DFT results

Within r2SCAN, SrHfPt2 (P4/mmm) is found to have a unit-cell volume (4 atoms) of 85.72 Å³ and a volume per atom of 21.43 Å³. Within PBEsol, tetragonal HfTa₃Nb₂Ru₆ (P4mm) is found to have a unit-cell volume (Z = 1) of 188.4 Å³. Sc3HfN4 (Cmmm) was studied in PBEsol, where its unit-cell volume equals 178.8 Å³, its number of atoms in the cell equals 16 and its volume per atom equals 11.18 Å³. Within PBE, hexagonal Pt₄Ge₃Si₃ (P6̄m2) is found to have a unit-cell volume of 173.2 Å³ and a number of formula units Z of 1. AlTaO4 (Cmmm) was studied in HSE06, where its unit-cell volume (12 atoms) equals 123.6 Å³ and its volume per atom equals 10.30 Å³. Within r2SCAN, tetragonal CaCdO₂ (P4/mmm) is found to have a unit-cell volume (4 atoms) of 53.44 Å³ and a volume per atom of 13.36 Å³. rock salt CaTe was studied in r2SCAN+rVV10, where its unit-cell volume (8 atoms) equals 255.8 Å³. Within r2SCAN, Sc2Fe2RuAl (C2/m) is found to have a unit-cell volume (12 atoms) of 189.0 Å³ and a volume per atom of 15.75 Å³. Within LDA, brizziite (NaSbO₃) is found to have a unit-cell volume (hexagonal axes, Z = 6) of 383.0 Å³. Within PBE, tetragonal Pb₂TiSnO₆ (I4mm) is found to have a unit-cell volume of 298.1 Å³ and a number of formula units Z of 2. monoclinic Hf₂TiTaO₈ (P2) was studied in PBEsol, where its unit-cell volume (12 atoms) equals 156.8 Å³. cubic Li₅Be₁₂Al₁₂ (I4̄3m) was studied in r2SCAN, where its unit-cell volume equals 727.3 Å³ and its number of atoms in the cell equals 58.